DFT results

According to r2SCAN, antiperovskite MgNi₃C has a share of the positive part of the expansion at 300 K that modes with a negative Grüneisen parameter cancel, by r2SCAN of 0.00 % and a mean linear thermal expansion at 300 K in the full quasi-harmonic approximation by r2SCAN of 9.4 10⁻⁶/K.
According to r2SCAN, CrFeSi2 (P21) has a share of the positive part of the expansion at 300 K that modes with a negative Grüneisen parameter cancel, by r2SCAN of 0.00 % and a mean linear thermal expansion at 300 K in the full quasi-harmonic approximation by r2SCAN of 11.8 10⁻⁶/K.